Simulation summary

[DFT-r2SCAN] Ni₂AuSn (Cmcm, No. 63): unit cell volume (Z = 4) = 231.3 Å³
[DFT-r2SCAN] VFeAs₂ (Pmc2₁, No. 26): unit cell volume (Z = 2) = 124.0 Å³
[DFT-PBE] CaSbO₃ (Pm3̄m, No. 221): unit-cell volume (5 atoms) = 73.40 Å³
[PET-OMAD-S+D3(BJ) (machine-learned potential)] In6SbP3As2 (P3m1): unit cell volume (12 atoms) = 322.5 Å³
[PET-MAD-S 1.6 (machine-learned potential)] TaVO₅ (I4mm, No. 107): volume of the conventional unit cell = 236.7 Å³, number of formula units Z = 2
[PET-OMat-S (machine-learned potential)] HfSiC₂ (P3m1, No. 156): conventional cell volume = 159.7 Å³, number of formula units Z = 3
[BEEF-vdW] Rh₃Ni₃Ag₂Al₈ (P4/mmm, No. 123): unit cell volume (16 atoms) = 222.5 Å³, volume per atom = 13.91 Å³
[rev-vdW-DF2] HfZr2S3Se3 (Cm): unit-cell volume = 425.6 Å³, number of atoms in the cell = 18, volume per atom = 23.65 Å³
[DFT-PBEsol] RuCu4Au4 (I4/mmm): unit cell volume = 257.1 Å³, number of formula units Z = 2
[DFT-r2SCAN] Ba₂Pd₆AlB (R3̄m, No. 166): volume of the unit cell (hexagonal axes) = 587.4 Å³, number of formula units Z = 3
[EAM (force field)] FePt₂Pd (Pmmm, No. 47): cell volume (Z = 1) = 55.26 Å³
[r²SCAN+U] LiV₈O₁₂ (Cc, No. 9): cell volume V = 893.8 Å³, number of formula units Z = 4, volume per atom = 10.64 Å³
[DFT (LDA)] AgInS2 (P3m1): unit cell volume (Z = 1) = 94.33 Å³
[DFT-HSE06] CaZnO₂ (R3̄m, No. 166): volume of the unit cell (hexagonal axes) = 139.0 Å³, number of formula units Z = 3, volume per atom = 11.58 Å³
[DFT-HSE06] MgScCuAg₃ (R3m, No. 160): unit-cell volume (hexagonal axes, 18 atoms) = 330.5 Å³, volume per atom = 18.36 Å³
[DFT-r2SCAN] Sr₂PbO₄ (P2₁/c, No. 14): volume of the unit cell (28 atoms) = 480.4 Å³